Simulation summary

KNO (C2/m) by DFT-r2SCAN -> electronic permittivity by r2SCAN 2.49
Ra₃AsI₃ (R3c) by r2SCAN+rVV10 -> density 6.26 g/cm³, energy above competing phases 3 meV/atom, cohesive energy 3.59 eV/atom
NaNS₃ (R3̄c) by DFT-PBEsol (remark: doubtful) -> lattice constant c 14.02 Å
GaScCs₂Br₆ (Fm3̄m) by r2SCAN+rVV10 -> energy of formation -1.76 eV/atom
TbNi2Ge2 (I4/mmm) by PBEsol, at 300 K with vibrations -> volume at 300 K with vibrations by PBEsol 15.83 Å³ per atom
Ga₂S₂Se (Cc), (0 1 0) slab, 13.1 Å film by rev-vdW-DF2 -> surface electron affinity 4.78 eV
NaYOsH6 (F-43m) by G₀W₀@r2SCAN -> calculated excess of the least direct gap over the band gap by G0W0, before the exciton 0.05 eV
Pt₂CaB₂ (C2/m), wavelength: 633, thickness: 10 by PBEsol, for the best-conducting or the mean polarisation -> energy of the lowest plasmon for the best-conducting or the mean polarisation 1.69 eV